Calculated properties

At the PBEsol level, Ba2CdC3N6 (#12) shows a unit-cell volume of 411.7 Å³ and a number of formula units Z of 2.
At the r2SCAN+rVV10 level, KTcN2 (#92) shows a unit cell volume (Z = 4) of 278.1 Å³.
According to HSE06, SrPdGa2Si (#5) has a unit cell volume of 194.7 Å³, a number of formula units Z of 2 and a volume per atom of 19.47 Å³.
At the r2SCAN level, HfAu4 (I4/m) shows a unit cell volume (10 atoms) of 177.5 Å³ and a volume per atom of 17.75 Å³.
At the SevenNet-l3i5 (machine-learned potential) level, PdAu4Sn (#12) shows a unit cell volume (12 atoms) of 222.0 Å³.
At the PET-OMat-S (machine-learned potential) level, Hf3TaSi8 (C222) shows a cell volume of 379.4 Å³, a number of atoms in the cell of 24 and a volume per atom of 15.81 Å³.
At the r2SCAN+D4 level, BSe (#164) shows a cell volume V (Z = 2) of 66.07 Å³.
At the r2SCANh level, Cu4WS5 (#216) shows a volume of the conventional unit cell (Z = 4) of 955.6 Å³ and a volume per atom of 23.89 Å³.
According to SevenNet-l3i5 (machine-learned potential), FePt2Ni (#10) has a unit-cell volume of 55.30 Å³ and a number of atoms in the cell of 4.
At the PBEsol level, WNb2Si2 (#127) shows a cell volume of 150.6 Å³, a number of atoms in the cell of 10 and a volume per atom of 15.06 Å³.
At the r2SCAN+U level, CoMnO2 (#14) shows a unit cell volume (16 atoms) of 211.5 Å³.
At the r2SCAN+rVV10 level, RbYSe2 (R-3m) shows a cell volume (hexagonal axes) of 361.9 Å³, a number of formula units Z of 3 and a volume per atom of 30.16 Å³.
At the r2SCAN level, C14 WBe2 (#194) shows a cell volume of 124.7 Å³ and a number of atoms in the cell of 12.
At the PBEsol level, Hg3Zn3SeS3Te2 (#8) shows a unit cell volume (24 atoms) of 613.0 Å³ and a volume per atom of 25.54 Å³.
According to PBE, beta-SrCN2 has a unit cell volume (hexagonal axes, 12 atoms) of 210.4 Å³ and a volume per atom of 17.53 Å³.
At the PBEsol level, NbRhPb (F-43m) shows a cell volume of 239.4 Å³ and a number of atoms in the cell of 12.
At the HSE06 level, IrS2 (#205) shows a unit cell volume (Z = 4) of 182.9 Å³.
According to SevenNet-0 (machine-learned potential), Hf2TiC3 (#164) has a conventional cell volume (6 atoms) of 70.97 Å³.
At the SevenNet-0 (machine-learned potential) level, In6AlGa3P10 (#5) shows a cell volume (40 atoms) of 959.5 Å³.
At the LDA level, TaGeC2 (#186) shows a unit cell volume of 102.7 Å³, a number of formula units Z of 2 and a volume per atom of 12.83 Å³.
At the vdW-DF2 level, cubic CsPbCl3 (Pm-3m) shows a cell volume V of 195.9 Å³ and a number of formula units Z of 1.
At the SOGGA level, Ba2Mg2Al (#12) shows a unit cell volume (10 atoms) of 335.4 Å³ and a volume per atom of 33.54 Å³.
At the HSE06 level, NaFeAs2O6 (#146) (remark: not the ground state) shows a conventional cell volume (hexagonal axes, Z = 3) of 377.7 Å³.
According to r2SCAN+U, W2O3 (#167) has a unit cell volume (hexagonal axes) of 349.8 Å³ and a number of atoms in the cell of 30.
According to PBEsol, InGaO2 (#166) has a unit cell volume (hexagonal axes) of 152.4 Å³, a number of formula units Z of 3 and a volume per atom of 12.70 Å³.
According to HSE06, LaPt2Zn2 (#139) has a unit cell volume (Z = 2) of 196.1 Å³.
At the r2SCAN level, Ca2CoAlO5 (#5) shows a unit cell volume (Z = 4) of 414.7 Å³.
At the r2SCAN level, Hf2Zr5B4N4 (#160) shows a unit cell volume (hexagonal axes, Z = 3) of 542.2 Å³.
According to PET-OMat-S (machine-learned potential), Ru2Ir (#187) has a cell volume (6 atoms) of 84.06 Å³.
At the r2SCAN level, SrHg2ZnO4 (#140) shows a unit-cell volume of 522.9 Å³ and a number of formula units Z of 4.
According to rVV10, Li2AgSn (#225) has a cell volume of 284.0 Å³, a number of formula units Z of 4 and a volume per atom of 17.75 Å³.
At the r2SCAN level, SmAlO3 (#62) shows a cell volume V of 208.8 Å³, a number of atoms in the cell of 20 and a volume per atom of 10.44 Å³.